Computed values

Cu4Al3GaO8 in C2/m was studied in r2SCAN, where its unit-cell volume equals 325.5 Å³, its number of atoms in the cell equals 32 and its volume per atom equals 10.17 Å³.

Zr3Se4 in Cmmm was studied in r2SCAN, where its unit cell volume (14 atoms) equals 313.9 Å³ and its volume per atom equals 22.42 Å³.

Within MACE-MPA-0 (a learned potential that was trained on PBE), at its own relaxed structure and not DFT's, BeBr2 in Ibam is found to have a conventional cell volume of 393.8 Å³, a number of formula units Z of 4 and a volume per atom of 32.82 Å³.

Within PBEsol, TaKO3 in Pm-3m is found to have a unit cell volume (Z = 1) of 63.30 Å³.

Within optB88-vdW, PbAgLiF6 in P312 is found to have a unit cell volume (Z = 1) of 130.7 Å³.

Within LDA, Al2ZnGeO6 in P-6m2 is found to have a volume of the conventional unit cell (Z = 1) of 100.2 Å³.

Within r2SCAN, Fe2MnTi3N in Fd-3m is found to have a cell volume of 1376 Å³, a number of atoms in the cell of 112 and a volume per atom of 12.29 Å³.

Within rigid-ion Morse (force field), TiSiO4 in Cmmm is found to have a cell volume of 112.4 Å³ and a number of formula units Z of 2.

Fe8Ga in R-3 was studied in r2SCAN, where its unit cell volume (hexagonal axes, Z = 3) equals 321.6 Å³.

Within r2SCAN, AlFe8 in I4/mmm (remark: doubtful) is found to have a conventional cell volume (18 atoms) of 214.1 Å³.

Al4RhCoIr in Amm2 was studied in r2SCAN+rVV10, where its cell volume V (14 atoms) equals 196.2 Å³.

Ca2Cu3Ga in R-3m was studied in r2SCAN, where its volume of the conventional unit cell (hexagonal axes) equals 319.2 Å³ and its number of formula units Z equals 3.

Ag3AuO6 in P1 was studied in PBEsol, where its conventional cell volume (Z = 1) equals 125.6 Å³.

C12H8AgN5Se3 in C2 was studied in rVV10, where its unit cell volume (Z = 2) equals 755.9 Å³.

PtSe4 in P21/c was studied in r2SCAN+rVV10, where its cell volume V equals 228.1 Å³ and its number of atoms in the cell equals 10.

Within SG4, Ga2MgSiAs4 in C2 is found to have a unit cell volume (Z = 2) of 366.8 Å³ and a volume per atom of 22.93 Å³.